Computed values

r²SCAN + spin-orbit coupling run on Ag2BaSe4Si (I222) (remark: The undoped crystal's own electrons and holes change the coefficient by 10 μV/K or more up to 10¹⁸ per cm³ at 900 K, and the second set's often at heavier doping and lower temperature too. Those values hang on the gap, and on giving electrons and holes the same relaxation time. r2SCAN usually makes a gap too narrow. HSE06 gives these bands a gap of 1.23 eV) finished: undoped conductivity over relaxation time (a, 600 K) = 0.0020 ×10¹⁸ per Ω m s, undoped conductivity over relaxation time (a, 900 K) = 0.042 ×10¹⁸ per Ω m s, undoped conductivity over relaxation time (b, 600 K) = 0.0015 ×10¹⁸ per Ω m s, undoped conductivity over relaxation time (b, 900 K) = 0.032 ×10¹⁸ per Ω m s, undoped conductivity over relaxation time (c, 600 K) = 0.00093 ×10¹⁸ per Ω m s, undoped conductivity over relaxation time (c, 900 K) = 0.020 ×10¹⁸ per Ω m s
HSE run on 1T-HfS2 (P-3m1), Al on Hf's site (remark: further charges may be stable) finished: transition level above valence band (+1/-1) = 0.25 eV, transition level below conduction band (+1/-1) = 1.62 eV
GGA-PBEsol run on BiCa3N (P6_3/mmc), same cell size and shape as Ca3NSb finished: lowest optical phonon at the zone centre (negative if imaginary) = 54.35 cm⁻¹
r²SCAN run on B4Ta2V (Immm) finished: permittivity at 633 nm (ε1) = 2.0, permittivity at 633 nm (ε2) = 19